{"compound": "Sr2SnSbAs", "space_group": "P21/m", "method": "r2SCAN+rVV10", "max. phonon frequency [cm^-1]": 207, "highest zone-centre LO frequency [cm^-1]": 207, "average phonon frequency ⟨ω⟩ [cm^-1]": 111, "ΘD from the first moment of the phonon DOS [K]": 213, "width of the largest phonon bandgap [cm^-1]": 0, "E_ZPE [meV per atom]": 20.7}
{"compound": "amorphous La29.9Ti8.4O61.7", "method": "r2SCAN with HSE06's shift", "remark": "a learned potential made the glass", "theoretical Eg (Tauc) [eV]": 4.707, "n(633 nm)": 2.095}
{"compound": "BaSrPb2Br8", "space_group": "Pmmm", "method": "r2SCAN+rVV10", "ΔEf [eV atom⁻¹]": -1.73}
{"compound": "Ac3GeSe2", "space_group": "Immm", "method": "r2SCAN+rVV10", "shortest Ac–Ge bond length [angstrom]": 3.14, "shortest Ac–Se bond length [angstrom]": 3.18}
{"compound": "NaAg3ZrSe4", "space_group": "P-43m", "method": "RS-DDH+SOC", "theoretical direct gap Eg,dir [eV]": 2.966}
{"compound": "CaHfN2", "space_group": "R-3m", "method": "DFT-r2SCAN", "shortest Hf–N bond length [angstrom]": 2.24, "shortest Ca–N bond length [angstrom]": 2.48}
{"compound": "RbSn3Cl7", "space_group": "C2/m", "method": "DFT-HSE06", "theoretical Eg^dir [eV]": 3.40, "theoretical band gap with SOC [eV]": 3.07, "theoretical lowest direct bandgap including spin-orbit interaction [eV]": 3.34}
{"compound": "Zr4CO", "space_group": "P2/m", "method": "DFT-r2SCAN", "interband part of Im ε(ω) at a photon energy of 0.5 eV": 39, "interband part of Im ε(ω) at a photon energy of 0.75 eV": 29, "interband part of Im ε(ω) at a photon energy of 1 eV": 26, "interband part of Im ε(ω) at a photon energy of 1.25 eV": 22, "interband part of Im ε(ω) at a photon energy of 1.5 eV": 18, "interband part of Im ε(ω) at a photon energy of 2 eV": 16}